Computed values

Q: What does HSE06 give for tetragonal LiAg2SbS4 (space group I-4) (uniaxial [110] strain of +1%)?
A: The computed E_g is 1.97 eV.

Q: What does PBEsol give for Ti2Ir2Co2ZnGa (space group P-4m2)?
A: The DOS within ~0.2 eV of E_F is 0.422 states/eV per atom, the spin polarization ratio near the Fermi energy is 72.13 %, the arithmetic mean of the Voigt and Reuss shear moduli is 53.45 GPa, the Young's modulus (Voigt–Reuss–Hill average) is 148.5 GPa, the elastic constant C11 is 349.0 GPa and the elastic constant C12 is 108.0 GPa.